DFT results

NiCoTiGe [I4̄m2, no. 119] | DFT-r2SCAN | ρ × λ (worst axis) 32.2 ×10⁻¹⁶ Ω m² | transport spin polarization Pt 27 %
YLaSe₂ [R3̄m, no. 166] | r2SCAN+rVV10 | ρ × λ (worst axis) 13.8 ×10⁻¹⁶ Ω m²
Zn₃CuIr₂ [Cmmm, no. 65] | DFT-r2SCAN | ρ × λ (worst axis) 22.8 ×10⁻¹⁶ Ω m²
Sr2Rh3PtBi4 [P-4m2] | r2SCAN+rVV10 | ρ × λ (worst axis) 44.8 ×10⁻¹⁶ Ω m²
NiTi₂B₂ [Cmmm, no. 65] | DFT-r2SCAN | ρ × λ (worst axis) 28.9 ×10⁻¹⁶ Ω m²
Pd₃La₂Ca [P4/mmm, no. 123] | DFT-r2SCAN | ρ × λ (worst axis) 15.3 ×10⁻¹⁶ Ω m²
Bi₄In₂Ca₃ [Pnnm, no. 58] | r2SCAN+rVV10 | ρ × λ (worst axis) 764 ×10⁻¹⁶ Ω m²
Mg₃Sc₂La₃ [Immm, no. 71] | DFT-r2SCAN | ρ × λ (worst axis) 124 ×10⁻¹⁶ Ω m²
Zn₅PtPd₆ [Immm, no. 71] | DFT-r2SCAN | ρ × λ (worst axis) 18.3 ×10⁻¹⁶ Ω m²
YPd8Zn2 [C2/m] | DFT-r2SCAN | ρ × λ (worst axis) 25.9 ×10⁻¹⁶ Ω m²
Pt₂IrCr [P4mm, no. 99] | DFT-r2SCAN | ρ × λ (worst axis) 29.0 ×10⁻¹⁶ Ω m²
InPt₂Tb [P6₃/mmc, no. 194] | DFT-r2SCAN | ρ × λ (worst axis) 16.9 ×10⁻¹⁶ Ω m²
AlCuHf₄N₂ [P6̄m2, no. 187] | DFT-r2SCAN | ρ × λ (worst axis) 58.5 ×10⁻¹⁶ Ω m²
Ga₆Rh₅Ni [C2/m, no. 12] | DFT-r2SCAN | ρ × λ (worst axis) 21.7 ×10⁻¹⁶ Ω m²
In₂Pd₄Ba [I4/mcm, no. 140] | DFT-r2SCAN | ρ × λ (worst axis) 20.1 ×10⁻¹⁶ Ω m²
La₆Ge₂Bi₃Te [C2/m, no. 12] | r2SCAN+rVV10 | ρ × λ (worst axis) 49.2 ×10⁻¹⁶ Ω m²